Simulation summary

[DFT-r2SCAN] orthorhombic Ta5Nb5Mn2 (No. 47), m/n superlattice, m = 1, n = 1: average distance from Ta to its 14 nearest neighbors = 2.989 Å